We ran HSE06 on CuSeF (space group P2/m) and found that its magnitude of the largest Cu magnetic moment within atomic spheres is 0.55 μB.
We ran HSE06 on CuTi2O2(PO4)2 (space group P21/c) and found that its magnitude of the largest Cu magnetic moment within atomic spheres is 0.78 μB.
When monoclinic K2AgPa2Se6 (space group C2/c) is calculated with HSE06, the magnitude of the largest Pa magnetic moment within atomic spheres is 0.92 μB.
When RbBa2VF8 (space group P2/m) is calculated with HSE06, the magnitude of the largest V magnetic moment within atomic spheres is 1.55 μB.